Simulation summary

When LaSeF (P6$_{3}$mc) is calculated with SCAN, the formation enthalpy is -3.19 eV atom⁻¹.
When K$_{2}$ZrCu$_{2}$S$_{4}$ (C2/m) is calculated with PBEsol, the formation enthalpy is -1.15 eV atom⁻¹.
When FeNi$_{6}$Cu (P4/mmm) is calculated with r2SCAN, the formation enthalpy is -0.04 eV atom⁻¹.
We ran B3LYP on AgCd$_{2}$GaS$_{4}$ (Pmn2$_{1}$) and found that its formation enthalpy is -0.75 eV atom⁻¹.
We ran HSE06 on MnCoPd$_{2}$Fe$_{8}$ (I4mm) (remark: doubtful: it includes the strain energy of another functional's geometry) and found that its formation enthalpy is -0.13 eV atom⁻¹.
When a disordered solid solution of Fe$_{0.25}$Rh$_{0.75}$Ga$_{3}$ (P4$_{2}$/mnm) is calculated with r2SCAN, the formation enthalpy is -0.36 eV atom⁻¹.
When Ba3RuNb4O15 (P4/mbm) is calculated with r2SCAN, the formation enthalpy is -2.87 eV atom⁻¹.
When MnTiMoO$_{6}$ (P4$_{2}$nm) is calculated with r2SCAN+U, the formation enthalpy is -2.42 eV atom⁻¹.
When YAg$_{2}$Al$_{2}$ (I4/mmm) is calculated with HSE06, the formation enthalpy is -0.32 eV atom⁻¹.
We ran PET-MAD-S 1.6+D3(BJ) (machine-learned potential) on a freestanding sheet of BiSbSTe$_{2}$ and found that its formation enthalpy is -0.24 eV atom⁻¹.
We ran r2SCAN+rVV10 on Cs3U3NpS8 (R-3m) and found that its formation enthalpy is -1.84 eV atom⁻¹.
When CuAu$_{8}$Ga$_{2}$ (C2/m) is calculated with r2SCAN, the formation enthalpy is -0.05 eV atom⁻¹.
When Ti$_{5}$In$_{3}$ (Cmmm) is calculated with r2SCAN+SOC, the formation enthalpy is -0.19 eV atom⁻¹.
When Cd$_{5}$S$_{2}$Se$_{3}$ (R3m) is calculated with r2SCAN+SOC, the formation enthalpy is -0.78 eV atom⁻¹.
We ran PBEsol on Hf$_{8}$Ni$_{6}$CuAu (Cm) and found that its formation enthalpy is -0.45 eV atom⁻¹.
We ran revTPSS on NbOsP (F-43m) and found that its formation enthalpy is -0.26 eV atom⁻¹.